Sc4Bi3Se [Cmmm], Immm order with 42% unlike pairs / SevenNet-0 (machine-learned potential) / configurational energy (Cmmm ordering taken as zero) 0.000 meV atom⁻¹